Simulation summary

Calculations on a (100)-oriented surface of Ga2RuSc3 [No. 123] (RuGa2 termination above 3 Sc) with r2SCAN yield an electron work function of 4.24 eV.
With r2SCAN, we obtain for a (114)-oriented surface of Al3Pd12Ta [No. 123] an electron work function of 4.82 eV.
With r2SCAN, we obtain for a (110)-oriented surface of AlBaCu [No. 198] an electron work function of 2.29 eV.
With r2SCAN, we obtain for a (110)-oriented surface of HfN3Zr5 [No. 65] (half a plane of N termination above Hf) an electron work function of 3.66 eV.
With SOGGA, we obtain for the (010) surface of WRuCu2Al6 [Amm2] (8.5 Å film) an electron work function of 4.48 eV.
With LDA, we obtain for a (001)-oriented surface of Rh2YZn4 [No. 136] (10.3 Å slab) an electron work function of 4.10 eV.
With r2SCAN, we obtain for a (001)-oriented surface of AuNa4Tl [No. 69] (half a plane of Na termination above Tl) an electron work function of 2.49 eV.
With r2SCAN, we obtain for a (10-11)-oriented surface of BiIn6 [No. 148] (In termination above In and In) an electron work function of 3.92 eV.
Calculations on the (001) surface of AgCuHgGeTe4 [I-4] (ending in half a plane of Te over AgCu) with r²SCAN+rVV10 yield an electron work function of 5.13 eV.
With PBEsol, we obtain for a (100)-oriented surface of AsNi5Zn2 [No. 139] (9.0 Å slab) an electron work function of 4.74 eV.
With r2SCAN, we obtain for a (111)-oriented surface of C49 zirconium disilicide an electron work function of 4.00 eV. As measured, ZrSi2 (Cmcm) has a work function of 3.9 eV (approximate mid-value of reported values).
Calculations on a (103)-oriented surface of As4BeCdGe2 [No. 121] with r²SCAN+rVV10 yield an electron work function of 4.55 eV.
Calculations on a (110)-oriented surface of Ru2WZn [No. 225] (8.6 Å slab) with r²SCAN+SOC yield an electron work function of 4.84 eV.
With r2SCAN, we obtain for a (001)-oriented surface of Ge2LaMgPt [No. 119] (half a plane of Ge termination above La) an electron work function of 3.98 eV.
With r2SCAN, we obtain for a (010)-oriented slab of Ni5Si (approximately 11 Å thick, with Cu on the outermost Ni sites) an electron work function of 4.39 eV.
With r2SCAN, we obtain for a (001)-oriented surface of AlAu4La2Zn3 [No. 115] (half a plane of Au termination above Zn) an electron work function of 4.23 eV.